| Formula | Symmetry | Functional | Result |
|---|---|---|---|
| RbPdNpSe3 (rubidium palladium neptunium selenide) | P21/m, monoclinic | r2SCAN+rVV10 | net magnetization 0.0 μB per atom |
| jadarite LiNaHSiB3O8 | - | DFT (r2SCAN) | bulk modulus B_0 58 GPa |
| CoCr3P6O24 | P1, triclinic | r2SCAN+U | normalized volume derivative of the magnetic moment, (V/M)(dM/dV) 0.77; incompressibility K 59.8 GPa |
| LuTiO3 | Cc | r2SCAN+U | bulk/shear modulus ratio 2.03; longitudinal acoustic velocity 6.14 km/s; transverse elastic wave velocity v_t 3.34 km/s; Debye-averaged speed of sound 3.73 km/s; θ_Debye 482 K; minimum lattice thermal conductivity 1.3 W m-1 K-1 |
| intermetallic Sr2Mg3Pd2 | C2/m, monoclinic | DFT (r2SCAN) | V_zz(Sr) -5.05 ×10²¹ V/m²; electric field gradient asymmetry η at the strontium nucleus 0.47; magnitude of the Sr quadrupole coupling constant 37.2 MHz; frequency of the uppermost Sr NQR line 6.09 MHz; V_zz(Pd) -5.73 ×10²¹ V/m²; electric field gradient asymmetry η at the palladium nucleus 0.89 |
| Y3AlO6 | Cmc21 | hybrid DFT (HSE06) | net magnetization 0.0 μB per atom |
| intermetallic LaY4Ag5 | P4/mmm, tetragonal | DFT (r2SCAN) | reflectance (λ = 450 nm) 42 %; reflectance (λ = 550 nm) 39 %; reflectance (λ = 633 nm) 53 %; reflectance (λ = 650 nm) 55 % |
| YCuS2(001)/rhombohedral InSe(0001) | - | r2SCAN+rVV10 | work of separation 0.28 J/m²; shortest nearest-neighbor distance across the interface 2.45 Å; interfacial dipole shift 0.34 eV |